{"compound": "Ge0.28Se0.2S0.52 glass", "method": "r2SCAN+rVV10", "remark": "a learned potential made the glass", "phonon entropy at 300 K [k_B per atom]": 3.98, "zero-point energy [meV/atom]": 39.2}
{"compound": "amorphous Ge23P7Se39S31", "method": "r2SCAN+rVV10", "remark": "a learned potential made the glass", "phonon entropy at 300 K [k_B per atom]": 4.23, "zero-point energy [meV/atom]": 36.4}
{"compound": "SiAlOxNy glass (Si:Al = 88:12, O:N = 34:66)", "method": "r2SCAN+rVV10", "remark": "a learned potential made the glass", "phonon entropy at 300 K [k_B per atom]": 1.31, "zero-point energy [meV/atom]": 108}
{"compound": "Hf0.76Si0.17Al0.07O1.965 glass", "method": "r2SCAN+rVV10", "remark": "a learned potential made the glass", "phonon entropy at 300 K [k_B per atom]": 2.29, "zero-point energy [meV/atom]": 75.2}
{"compound": "SiBOxNy glass (Si:B = 77:23, O:N = 23:77)", "method": "r2SCAN+rVV10", "remark": "a learned potential made the glass", "phonon entropy at 300 K [k_B per atom]": 1.20, "zero-point energy [meV/atom]": 117}
{"compound": "amorphous Co59B30Zr11", "method": "DFT (r2SCAN)", "remark": "a learned potential made the glass", "phonon entropy at 300 K [k_B per atom]": 2.80, "zero-point energy [meV/atom]": 55.1}
{"compound": "amorphous Ge34Se46Te20", "method": "r2SCAN+rVV10", "remark": "a learned potential made the glass", "phonon entropy at 300 K [k_B per atom]": 5.02, "zero-point energy [meV/atom]": 26.2}
{"compound": "ZrLaHfOxNy glass (Zr:La:Hf = 37:36:27, O:N = 90:10)", "method": "r2SCAN+rVV10", "remark": "a learned potential made the glass", "phonon entropy at 300 K [k_B per atom]": 2.65, "zero-point energy [meV/atom]": 61.3}
{"compound": "(Al2O3)0.538(MgO)0.369(HfO2)0.092 glass", "method": "r2SCAN+rVV10", "remark": "a learned potential made the glass", "phonon entropy at 300 K [k_B per atom]": 1.72, "zero-point energy [meV/atom]": 85.8}
{"compound": "As0.4Te0.33Se0.27 glass", "method": "r2SCAN+rVV10", "remark": "a learned potential made the glass", "phonon entropy at 300 K [k_B per atom]": 5.39, "zero-point energy [meV/atom]": 23.0}
{"compound": "glassy Fe0.84Co0.06B0.1", "method": "DFT (r2SCAN)", "remark": "a learned potential made the glass", "phonon entropy at 300 K [k_B per atom]": 3.33, "zero-point energy [meV/atom]": 42.0}
{"compound": "amorphous N42W41Si17", "method": "DFT (r2SCAN)", "remark": "a learned potential made the glass", "phonon entropy at 300 K [k_B per atom]": 2.59, "zero-point energy [meV/atom]": 67.7}